Computed values

crystal; symmetry; method; avg. Bader charge (Ca) [e]; avg. Bader charge (Y) [e]; avg. Bader charge (Se) [e]
Ca1 Se5 Y4; #166; r²SCAN; 1.46; 1.69; -1.65